* AuCuIn₂Se₄ (I4̄): PBEsol unit cell volume 408.4 Å³, number of atoms in the cell 16
* Co3NiGeSi3 (R3): PBE conventional cell volume (hexagonal axes) 273.5 Å³, number of atoms in the cell 24